Calculations on chalcopyrite-type zinc tin phosphide (uniaxial strain ε = +0.8% along [001]) with LDA yield a lowest optical-branch frequency at the BZ center (negative for an imaginary mode) of 83.39 cm⁻¹.
Calculations on La₃AuGa₂ (space group P4/mmm, No. 123) with optPBE-vdW yield a lowest optical-branch frequency at the BZ center (negative for an imaginary mode) of 47.17 cm⁻¹.
With r²SCAN and PBEsol+U, we obtain for AgCrTiS₄ (space group Cm, No. 8) (remark: signs depend on the cell's orientation) a piezo constant e31 of 0.38 C m⁻², a piezo constant e32 of 0.34 C m⁻², a piezo constant e33 of -0.17 C m⁻² and a piezo constant e35 of -0.01 C m⁻².
With r²SCAN with spin–orbit coupling, we obtain for BaGeSe2 (space group C2/c) a spin splitting ΔEVB of 0.00 meV, a spin-splitting parameter α of the valence band of 0.00 eV Å, a conduction-band spin splitting Δc of 0.00 meV and a linear spin-splitting coefficient of the conduction band of 0.00 eV Å.
Calculations on antisite Zn on the Be sublattice in ZnBeSe₂ (space group I-42d, No. 122) (optimal growth conditions for forming the defect) with r²SCAN with HSE06 band edges yield a defect formation energy ΔHD,q (q = 0, EF = EV) of 0.13 eV and a defect formation energy ΔHD,q (q = -2, EF = EV) of 7.67 eV.
With PBEsol, we obtain for BaSiTe₃ (space group P-1, No. 2) (remark: doubtful) a mean clamped-ion dielectric constant of 9.835 and a directionally averaged long-wavelength refractive index of 3.136.
Calculations on La₂FeCo₃ (space group Cmcm, No. 63) with r2SCAN yield a C44 of 22.0 GPa, a C55 of 18.4 GPa and a C66 of 25.5 GPa.
With r2SCAN, we obtain for MgTa₂O₆ (magnesium tantalate) (space group Pmn2₁, No. 31) (T = 600 K) a median mean free path Λ of thermal energy carriers of 5.6 nm, a median group velocity of heat-carrying phonons of 2.9 km/s and a thermal-conductivity-weighted median phonon lifetime of 1.8 ps.
With r2SCAN, we obtain for Ca₂NiCu (space group P2₁/m, No. 11) a C44 of 26.8 GPa, a C55 of 23.0 GPa, a C66 of 26.8 GPa, a C15 of 8.4 GPa, a C25 of -0.4 GPa and a C35 of -5.7 GPa.
With r2SCAN, we obtain for Na₂CaHf₃O₈ (space group R3m, No. 160) a hull distance of 92 meV/atom, an energy of cohesion of 6.54 eV atom⁻¹, a calculated density of 6.35 g cm⁻³ and a formation energy per atom including spin-orbit coupling of -3.246 eV atom⁻¹.
Calculations on Hf₃TiSb₂As₂ (space group P3m1, No. 156) with r2SCAN yield an average Hf Bader charge of 1.59 e, an average Ti Bader charge of 1.37 e, an average Sb Bader charge of -1.29 e and an average As Bader charge of -1.78 e.
Calculations on the (0001) surface of Mg3YSc3 (space group P63/m) (13.1 Å film) with OFR2 yield an electron work function of 3.68 eV.
Calculations on CsKPH₅ (space group Cm, No. 8) with PBEsol yield a reciprocal of the direction-averaged inverse hole effective mass of 1.669 m0.
With r2SCAN, we obtain for ThCr₂Ge₂ (space group I4/mmm, No. 139) a mean Bader atomic volume of thorium of 23.3 Å³, a mean Bader atomic volume of chromium of 14.0 Å³ and a mean Bader atomic volume of germanium of 21.8 Å³.
Calculations on Rb₂AsCl₅ (space group I4mm, No. 107) (at the lattice parameters of Rb₂AsBr₅) with r2SCAN yield a lowest optical-branch frequency at the BZ center (negative for an imaginary mode) of 18.72 cm⁻¹, a mean clamped-ion dielectric constant of 2.518, a directionally averaged long-wavelength refractive index of 1.587 and a ne − no of -0.140.
With r2SCAN, we obtain for LaPt2GeSi (space group P4/nmm) a formation energy from the elements of -1.12 eV atom⁻¹.
Calculations on CsTl(BH4)2 (space group R-3m) with r2SCAN yield an electron mass m* in the basal (ab) plane of 0.99 m0 and an electron effective mass along c of 1.9 m0.
With PBEsol, we obtain for the (110) surface of PtGe2 (space group Pnnm) a specific surface energy of 1.00 J/m².
Calculations on LiAg₂GaF₆ (space group P2₁/c, No. 14) with HSE06 yield a calculated Eg^dir of 4.18 eV, a calculated Eg (with SOC) of 4.02 eV and a calculated smallest direct gap including spin–orbit coupling (SOC) of 4.02 eV.
Calculations on Sr3SbN (space group P63/mmc) (at 600 K) with r²SCAN+rVV10 yield an a-axis lattice thermal conductivity of a single 100 nm grain of 0.66 W/(m·K), a b-axis lattice thermal conductivity of a single 100 nm grain of 0.66 W/(m·K) and an intragrain lattice thermal conductivity along c for a grain size of 100 nm of 2.5 W/(m·K).
Calculations on Hf₂MnIr₂NiAl₂ (space group P-4m2, No. 115) with r2SCAN yield an elastic constant C33 of 287.9 GPa, an elastic constant C44 of 101.5 GPa, an isotropic Poisson ratio (VRH) of 0.314, a polycrystalline longitudinal sound velocity of 5.021 km/s, a shear sound speed (polycrystalline) of 2.617 km/s and a Debye temperature derived from elastic moduli of 355.6 K.
With r²SCAN+rVV10, we obtain for Sn₄Te₃Se (space group Cmmm, No. 65) a Se-site Vzz of -1.89 ×10²¹ V/m² and an EFG asymmetry (Se) of 0.76.
Calculations on the 193Ir Mössbauer spectrum of Ir₃ZnAl₂ (space group P4/mmm, No. 123) with r2SCAN yield a ⟨δ⟩ relative to Ir metal of -0.68 mm/s.
Calculations on Cd₃HgTe₄ (space group Fmm2, No. 42) (uniaxial strain ε = +1.5% along [110]) with HSE06 yield a me* of 0.07 m0.